Na2SrBiF (P4/mmm) by MS2 → cell volume V 121.0 Å³, number of atoms in the cell 5, volume per atom 24.20 Å³